Computed values

| Crystal | Method | Remark | n-type Schottky barrier height [eV] | p-type Schottky barrier height [eV] |
|---|---|---|---|---|
| I4/mmm In(001) on I-42m Cu2ZnSiTe4(001) | r2SCAN+rVV10 with HSE06 band edges | this method failed a lab check: a barrier's change between two metals on one substrate | 0.388 | 0.490 |
| film of YB2 on AlN(000-1) | r2SCAN with HSE06 band edges | this method failed its lab check | 1.24 | 4.37 |